Na7AgPd4Te7Se (#8) was studied in r2SCAN, where its volume of the conventional unit cell equals 1048 Å³, its number of formula units Z equals 2 and its volume per atom equals 26.19 Å³.

MgCr2S4 (#12) was studied in r2SCAN+rVV10, where its volume of the conventional unit cell equals 250.5 Å³ and its number of formula units Z equals 2.

Sn3Si4C3 (R3m) was studied in HISS, where its volume of the conventional unit cell (hexagonal axes, 30 atoms) equals 522.7 Å³ and its volume per atom equals 17.42 Å³.

Within SevenNet-0 (machine-learned potential), HgInAl (#216) is found to have a volume of the conventional unit cell of 307.3 Å³ and a number of formula units Z of 4.

Within r2SCAN, MnNi4 (#12) is found to have a volume of the conventional unit cell (Z = 2) of 112.8 Å³ and a volume per atom of 11.28 Å³.

Al3AsSb2 (#156) was studied in PET-OMAD-S (machine-learned potential), where its volume of the conventional unit cell (6 atoms) equals 161.9 Å³.

Mg3Sc2Rh (#123) was studied in r2SCAN-L, where its volume of the conventional unit cell (6 atoms) equals 123.6 Å³.

Within r2SCAN, Nb13W3 (#38) is found to have a volume of the conventional unit cell of 561.3 Å³, a number of formula units Z of 2 and a volume per atom of 17.54 Å³.

Within r2SCAN+SOC, B2 CoGa (Pm-3m) is found to have a volume of the conventional unit cell (2 atoms) of 23.01 Å³.

Within PBEsol, Al2Ga2PAs3 (#6) is found to have a volume of the conventional unit cell of 177.1 Å³ and a number of atoms in the cell of 8.

LiTiS2 (#160) was studied in LDA, where its volume of the conventional unit cell (hexagonal axes) equals 182.5 Å³ and its number of formula units Z equals 3.

ScCuTe2 (P3m1) was studied in r2SCAN, where its volume of the conventional unit cell equals 104.1 Å³ and its number of atoms in the cell equals 4.

HfRhNiCu (#47) was studied in PBEsol, where its volume of the conventional unit cell (Z = 1) equals 54.45 Å³.

Within PBE, VMoN2 (Pmm2) is found to have a volume of the conventional unit cell of 37.70 Å³ and a number of atoms in the cell of 4.

Within GAM, ZnCdAs2P2 (#1) is found to have a volume of the conventional unit cell of 142.3 Å³, a number of formula units Z of 1 and a volume per atom of 23.71 Å³.

Sc2Fe4SiGeC2 (#38) was studied in PBEsol, where its volume of the conventional unit cell (20 atoms) equals 241.9 Å³.

SrSc2S4 (#62) was studied in r2SCAN, where its volume of the conventional unit cell (28 atoms) equals 607.9 Å³.

Within r2SCAN, R-phase BiFeO3 is found to have a volume of the conventional unit cell (hexagonal axes) of 372.5 Å³ and a number of atoms in the cell of 30.

Within HSE06, monoclinic Ga2S3 (Cc) is found to have a volume of the conventional unit cell of 443.5 Å³ and a number of formula units Z of 4.

Within HSE06, Na3CdF6 (#146) is found to have a volume of the conventional unit cell (hexagonal axes, Z = 3) of 432.3 Å³.

RuIr5 (#65) was studied in SevenNet-l3i5 (machine-learned potential), where its volume of the conventional unit cell equals 173.2 Å³ and its number of atoms in the cell equals 12.

CuNiFe2Cr8S16 (#160) was studied in r2SCAN, where its volume of the conventional unit cell (hexagonal axes) equals 1455 Å³ and its number of atoms in the cell equals 84.

Pb2SnGeP4 (#82) was studied in mBEEF (remark: doubtful: it relaxed to a cell whose proportions differ from the given one's by over 8%), where its volume of the conventional unit cell equals 427.0 Å³ and its number of formula units Z equals 2.

Within r2SCAN, Zn2AuInO4 (#166) is found to have a volume of the conventional unit cell (hexagonal axes, 24 atoms) of 316.8 Å³.

face-centered cubic Pt was studied in WC, where its volume of the conventional unit cell equals 60.50 Å³, its number of atoms in the cell equals 4 and its volume per atom equals 15.13 Å³.

Within r2SCAN+rVV10, GeBi2Te4 (#119) is found to have a volume of the conventional unit cell of 462.7 Å³, a number of atoms in the cell of 14 and a volume per atom of 33.05 Å³.

Within r2SCAN, Li2CdPb (#225) is found to have a volume of the conventional unit cell (Z = 4) of 314.3 Å³ and a volume per atom of 19.64 Å³.

Within r2SCAN, LaYCu2GeSi (P3m1) is found to have a volume of the conventional unit cell of 121.4 Å³ and a number of formula units Z of 1.

AgHfS2 (R3m) was studied in r2SCAN, where its volume of the conventional unit cell (hexagonal axes, 12 atoms) equals 230.2 Å³ and its volume per atom equals 19.18 Å³.

AlInGaBSb2As2 (Pm) was studied in PBEsol, where its volume of the conventional unit cell equals 193.0 Å³ and its number of formula units Z equals 1.

Within PBEsol, MgBi4O8 (#2) is found to have a volume of the conventional unit cell (Z = 1) of 196.2 Å³.

Within r2SCAN, K8Sn3SiO12 (#6) is found to have a volume of the conventional unit cell of 399.3 Å³ and a number of atoms in the cell of 24.